First-principles data

With r2SCAN, we obtain for Mn₃Fe₅ in Cmmm a K0 of 122 GPa.
Calculations on S vacancy in Lu5GaS9 in P-1 (site 2i at 0.09 0.98 0.81, in the growth that favours it most) with r2SCAN with HSE06 band edges (remark: further charges may be stable) yield a formation energy at the VBM for charge state +2 of -0.10 eV, a formation energy at the VBM for charge state +1 of 1.68 eV and a formation energy at the VBM for charge state 0 of 4.13 eV.
With r2SCAN, we obtain for Pt₃In₂Bi in Cmcm an interband ε2 at 3 eV of 11 and an interband ε2 at 5 eV of 7.4.
Calculations on ordered Mg₀.₅Zn₀.₅Ni₂ in F-43m with r2SCAN yield a Ni–Ni nearest-neighbor distance of 2.34 Å, a nearest-neighbour bond length d(Mg–Ni) of 2.75 Å and a nearest-neighbour bond length d(Ni–Zn) of 2.75 Å.
With HSE06+BSE, we obtain for antiperovskite Na₃SeH an electron–hole binding energy of the lowest direct excitonic state of 0.359 eV, a first bright exciton energy EX of 3.646 eV and a n_BSE(589 nm) of 2.407.
With r2SCAN+U, we obtain for CaCrAmO4 in P-1 a me* (DOS) of 19 m_0, an effective conduction band density of states (300 K) of 2.1e+21 per cm³, an energy separation to the next conduction band of the same spin of 1.88 eV, a separation between the spin-up and spin-down conduction band minima of 0.02 eV, a hole effective mass mh* of 31 m_0 and an effective hole mass for density of states calculations of 16 m_0.
Calculations on a NiSn₂(010) slab in Pnma (4.0 Å slab) with TM (remark: doubtful: it includes the strain energy of another functional's geometry) yield a surface formation energy of 1.14 J m-2.
With r2SCAN, we obtain for ordered Ba₀.₅Sr₀.₅Ir in Amm2 a Ba-site Vzz of 3.80 ×10²¹ V/m², an electric field gradient asymmetry η at the barium nucleus of 0.11, a magnitude of the Ba quadrupole coupling constant of 21.7 MHz, a max. NQR freq. (Ba) of 10.9 MHz, a Sr-site Vzz of 4.16 ×10²¹ V/m² and an electric field gradient asymmetry η at the strontium nucleus of 0.66.
With r2SCAN+SOC, we obtain for holes in GeSi3O8 in P3221 (remark: The holes are so heavy that they may hop rather than move in bands, which the calculation assumes) a Seebeck coefficient at 600 K and a carrier concentration of 1e+18 cm⁻³ of 857 μV/K, a Seebeck coefficient at 600 K and a carrier concentration of 1e+19 cm⁻³ of 658 μV/K, a Seebeck coefficient at 600 K and a carrier concentration of 1e+20 cm⁻³ of 460 μV/K and a Seebeck coefficient at 600 K and a carrier concentration of 1e+21 cm⁻³ of 263 μV/K.
With r2SCAN+rVV10, with independent particles, we obtain for stannite Cu₂HgSiTe₄ (gap: own, wavelength: 193, period: 100, width: 30, height: 150) a real part of the film's complex refractive index at 193 nm of 1.65 and an imaginary refractive index k of the film at 193 nm of 2.05.
Calculations on Zn on Ca's site in Ca3Zn3Te2O12 in Ia-3d (in the growth that favours it most) with r2SCAN with HSE06 band edges yield a formation energy for EF in the middle of the band gap of 0.91 eV.
Calculations on a dilute Au solute in ε-Cu₃Sn in Pmmn with r2SCAN (remark: it replaces Sn) yield a heat of solution ΔH_sol at the solubility limit of 0.13 eV and a volume difference relative to the pure host of -4.1 Å³ per solute atom.